Calculated properties

compound	symmetry	method	result
pyrochlore La₂Hf₂O₇	-	PET-OMat-S (machine-learned potential)	conventional cell volume (88 atoms) 1262 Å³
TlCuTiSe₃	P2₁/m	DFT-r2SCAN	conventional cell volume (Z = 2) 278.9 Å³; volume per atom 23.24 Å³
MgZnMn₂O₄	Pm	r2SCAN+U	conventional cell volume 100.5 Å³; number of formula units Z 1
WRu	Pmma	PET-OMat-S (machine-learned potential)	conventional cell volume 60.05 Å³; number of atoms in the cell 4; volume per atom 15.01 Å³
ErCo₁₂B₆	R3̄m	DFT-r2SCAN	conventional cell volume (hexagonal axes) 552.9 Å³; number of atoms in the cell 57
MgTi3N4	Cmmm	DFT-r2SCAN	conventional cell volume 153.6 Å³; number of formula units Z 2
Ba2MnFeO6	P4/mmm	DFT-PBEsol	conventional cell volume (10 atoms) 117.7 Å³
K₂MgSbI	P4/nmm	optB86b-vdW	conventional cell volume (Z = 2) 360.4 Å³; volume per atom 36.04 Å³
CrGe2	Fmmm	DFT-HSE06	conventional cell volume (12 atoms) 160.6 Å³
InB5N6	Cm	DFT-PBEsol	conventional cell volume 187.2 Å³; number of atoms in the cell 24
HfTi₂GeO₈	Cm	DFT-PBE	conventional cell volume 293.9 Å³; number of formula units Z 2
Ag₃I₂Br	P3̄m1	r2SCAN+rVV10	conventional cell volume 158.7 Å³; number of atoms in the cell 6